Simulation summary

Formula  Theory  Result
LaAlxLu1−xO3 (x = 0.25)/La0.5Bi0.5Ga0.5Y0.5O3 heterostructure (substrate: PbZr0.5Sn0.5O3(001))  a dielectric-dependent hybrid + spin-orbit coupling  hole barrier from LaAl0.25Lu0.75O3 into La0.5Bi0.5Ga0.5Y0.5O3 -0.222 eV; calculated E_g(LaAl0.25Lu0.75O3) 6.353 eV; calculated E_g(La0.5Bi0.5Ga0.5Y0.5O3) 3.918 eV
InxGa1−xAs (x = 0.0625)/germanium heterostructure (substrate: Ge(110))  HSE06 + spin-orbit coupling  hole barrier from In0.0625Ga0.9375As into Ge -0.539 eV; calculated E_g(In0.0625Ga0.9375As) 1.204 eV; calculated E_g(Ge) 0.716 eV